| Compound | Space group | Theory | Distance to the next valence band [eV] |
|---|---|---|---|
| barium uranate | Pbcm | DFT (r2SCAN) | 0.00 |
| Pb2HfTiO6 | I4mm | DFT (r2SCAN) | 0.45 |
| NaLiCa2F6 | R3 | DFT (r2SCAN) | 0.00 |
| SrBiO2I | Cmcm | DFT (r2SCAN) | 0.42 |
| C4H26B14N4O26 | P-1 | r2SCAN+rVV10 | 0.02 |
| Mg3ZnO4 | Cmmm | DFT (r2SCAN) | 0.00 |
| AgBiF4 | I41/amd | DFT (r2SCAN) | 0.04 |
| half-Heusler HfCoAs | - | DFT (r2SCAN) | 0.00 |
| Cs4AsBr | C2/c | r2SCAN+rVV10 | 0.00 |
| A-type lutetia | - | DFT (r2SCAN) | 0.35 |
| calcium zinc oxysulfide | P63mc | DFT (r2SCAN) | 0.00 |
| C6H12Ga4O18P6 | P-1 | r2SCAN+rVV10 | 0.01 |
| In2SnBr6 | R3 | r2SCAN+rVV10 | 0.45 |
| Pb2MgTeO8 | Cmmm | DFT (r2SCAN) | 0.38 |
| Na3PrNd2Te6 | C2/m | r2SCAN+rVV10 | 0.00 |
| Ca2Bi2O7 | Imma | DFT (r2SCAN) | 0.00 |
| (C4H10N2)(C6H6O2) | P-1 | r2SCAN+rVV10 | 0.60 |
| Cs3HoY2S6 | C2/m | r2SCAN+rVV10 | 0.00 |
| Rb3KAu2As2 | Pm | r2SCAN+rVV10 | 0.61 |
| holmium oxychloride | P4/nmm | DFT (r2SCAN) | 0.00 |
| Rb2Tl3InCl6 | C2/m | r2SCAN+rVV10 | 1.02 |
| KPb2LaCl8 | Pmmm | r2SCAN+rVV10 | 0.20 |
| Sr2NiH6 | Cmce | DFT (r2SCAN) | 0.00 |
| HoBi2O4Cl | P4/mmm | DFT (r2SCAN) | 0.63 |
| monoclinic Dy2O3 | C2/m | DFT (r2SCAN) | 0.01 |
| Rb3InH6 | Cmc21 | DFT (r2SCAN) | 0.02 |
| CaTa2O3(PO4)2 | C2/c | DFT (r2SCAN) | 0.05 |
| NaZnAsO4·2H2O | P-1 | DFT (r2SCAN) | 0.00 |
| RhPSe | Pbca | DFT (r2SCAN) | 0.05 |
| CsKS | Pnma | r2SCAN+rVV10 | 0.00 |
| Pr4Si3S12 | R3c | DFT (r2SCAN) | 0.01 |
| 1T-zirconium disulfide | P-3m1 | r2SCAN+rVV10 | 0.11 |